First-principles data

- substitutional In on Ge or Si sites at the Si0.75Ge0.25/Si(001) interface, 1.69×10¹⁴ per cm²: r²SCAN (remark: the alloy is an ordered stand-in) segregation energy from bulk Si -0.15 eV, interface segregation energy with respect to a bulk-like site in Si0.75Ge0.25 0.05 eV, partitioning energy (bulk Si0.75Ge0.25 minus bulk Si) -0.20 eV
- S in place of Ge or Si at the interface of Si0.5Ge0.5 on Ge(001), 1.55×10¹⁴ per cm²: HSE (remark: the alloy is an ordered stand-in) segregation energy from bulk Ge -0.24 eV, interface segregation energy with respect to a bulk-like site in Si0.5Ge0.5 0.03 eV, partitioning energy (bulk Si0.5Ge0.5 minus bulk Ge) -0.27 eV
- Ga in place of Si at the interface of Ag(111) on Si(111), 1.95×10¹⁴ per cm²: r²SCAN (remark: another sort of site lies lower; an idealized interface; this method failed its lab check) segregation energy from bulk Si -0.48 eV, Schottky barrier height change for electrons relative to the clean interface -0.05 eV
- substitutional N on Ge or Si sites at the Si0.75Ge0.25/Si(001) interface, 1.69×10¹⁴ per cm²: HSE (remark: another sort of site lies lower; the alloy is an ordered stand-in; a nearly equal site gives another shift) segregation energy from bulk Si -0.14 eV, interface segregation energy with respect to a bulk-like site in Si0.75Ge0.25 -0.02 eV, partitioning energy (bulk Si0.75Ge0.25 minus bulk Si) -0.12 eV, change in ΔEv and ΔEc (Si0.75Ge0.25 − Si) 0.05 eV